DFT results

We ran r2SCAN meta-GGA on Ca1 In2 La1 Ni4 in Pmm2 and found that its absorption of a small sphere in water (400 to 700 nm) is 19 μm²/μm³ and its absorption of a small sphere in water (700 to 1350 nm) is 5.5 μm²/μm³.
We ran r2SCAN meta-GGA on C3 N1 Zr4 in R-3m and found that its absorption of a small sphere in water (400 to 700 nm) is 12 μm²/μm³ and its absorption of a small sphere in water (700 to 1350 nm) is 12 μm²/μm³.